Crystal & Space group & Functional & Computed E$_{gap}$ [eV] \\
\hline
Sr$_3$SiCl$_2$ & #71 & HSE06 & 0.62 \\
C15H10ClFO3S & P-1 & HSE06 & 4.21 \\